Cu₅SbTe₂ (I4/mmm), fixed Ni₅SbTe₂ cell
functional: rVV10
electronic DOS in a window of about ±0.2 eV centered on the Fermi energy: 0.338 states/eV per atom

Nb2Ru5Al (Pmmm)
functional: MS-B86bl
electronic DOS in a window of about ±0.2 eV centered on the Fermi energy: 0.853 states/eV per atom

RhAg₃Cu₄ (P2/m)
functional: GGA-PBEsol
electronic DOS in a window of about ±0.2 eV centered on the Fermi energy: 0.464 states/eV per atom

1T-hafnium ditelluride, uniaxial strain ∥ [11-20]: -0.8%
functional: rev-vdW-DF2
electronic DOS in a window of about ±0.2 eV centered on the Fermi energy: 0.296 states/eV per atom
mean Fermi speed: 4.706 10⁵ m/s
strain energy per atom: 0.437 meV per atom
σ_uniaxial (tensile > 0): -0.545 GPa

FeGa2Si (P63/mmc)
functional: LDA
electronic DOS in a window of about ±0.2 eV centered on the Fermi energy: 0.396 states/eV per atom

Co3Ni (P-6m2), +0.5% biaxial strain in the (0001) plane
functional: r2SCAN-L
electronic DOS in a window of about ±0.2 eV centered on the Fermi energy: 0.896 states/eV per atom
mean Fermi speed: 3.185 10⁵ m/s
spin polarisation near the Fermi level: -68.62 %
largest on-site spin moment: 1.730 μ_B
strain energy per atom: 0.426 meV per atom
mean biaxial stress (tension positive): 2.249 GPa

BaCaCo₂Si₂ (P4mm)
functional: GGA-PBEsol
electronic DOS in a window of about ±0.2 eV centered on the Fermi energy: 0.585 states/eV per atom

MgYPdCu (F-43m)
functional: MS2
electronic DOS in a window of about ±0.2 eV centered on the Fermi energy: 0.624 states/eV per atom
mean Fermi speed: 5.963 10⁵ m/s